At the HSE06 level, N replacing Te in cubic ZnTe shows an acceptor ionization energy (0/−1) of 0.07 eV and a (0/−1) charge transition level below the CBM of 2.25 eV.
At the HSE06 level, In2B4P3Sb3 (space group P3m1) shows an E_f of 0.15 eV/atom.
According to r2SCAN, Mo2IrPt5 (space group Amm2) (ε_biax = +1% in the (001) plane) has an electronic density of states near the Fermi level (within about 0.2 eV) of 0.734 states/eV per atom, a ΔE vs. the undeformed cell of 4.314 meV atom⁻¹ and a mean biaxial stress (tension positive) of 4.685 GPa.
According to r2SCAN+U, V6O11 (space group P-1) has a shear modulus of 97 GPa and a tensile modulus of 251 GPa.